Computed values

| compound | space group | theory | unit cell volume (Z = 2) [Å³] |
|---|---|---|---|
| magnesium cadmium oxide Mg5Cd2O7 | I4/mmm | revPBE+D3(BJ) | 303.7 |